DFT results

triclinic Cl2 Re3 S4 Tl1 in P$\bar{1}$; r²SCAN+rVV10 shifted to the HSE06 gap; refractive index at 589 nm (at 33° from b): 3.04; refractive index at 589 nm (at 39° from c): 3.08; refractive index at 589 nm (at 19° from a): 3.24
monoclinic F5 K1 Li1 Rh1 in C2/c; r²SCAN shifted to the HSE06 gap; refractive index at 589 nm (perpendicular to the bc plane): 1.55; refractive index at 589 nm (along b): 1.56; refractive index at 589 nm (along c): 1.67